Calculated properties

Compound & Symmetry & Theory & Largest site-resolved magnetic moment [μ_B] & Saturation magnetic polarisation J$_s$ [T] & FM stabilisation energy against the most favourable competing order [meV per magnetic atom] \\
\hline
sodium lanthanum vanadium oxide NaLaVO$_4$ & Cmcm & r2SCAN+U & 0.71 & 0.00 & -78 \\